Computed values

Formula & Symmetry & System & Method & Surface ionization energy [eV] \\
\hline
Hf2TiO6 & P2_1/c, #14 & (31-1) facet & r²SCAN+U & 7.07 \\
ordered In0.75Al0.25As0.5Sb0.5 & P3m1, #156 & (11-20) facet, slab thickness = 10.9 Å & HISS+SOC & 5.16 \\